Calculated properties

At the r2SCAN level, ZrSc$_3$ (No. 25) shows an unscreened plasma frequency of 2.33 eV, an RMS Fermi velocity of 2.10 ×10⁵ m/s, an electrical resistivity times electron MFP of 20.1 ×10⁻¹⁶ Ω m², a minimum unscreened plasma frequency of 1.57 eV, an ω$_p$,max of 2.67 eV and a resistivity scaling figure of merit ρλ for the best axis of 15.0 ×10⁻¹⁶ Ω m². According to r2SCAN, C16 Zr2Ni (I4/mcm) has an unscreened plasma frequency of 3.07 eV, an RMS Fermi velocity of 2.61 ×10⁵ m/s, an electrical resistivity times electron MFP of 15.2 ×10⁻¹⁶ Ω m², a minimum unscreened plasma frequency of 2.65 eV, an ω$_p$,max of 3.25 eV and a resistivity scaling figure of merit ρλ for the best axis of 14.2 ×10⁻¹⁶ Ω m².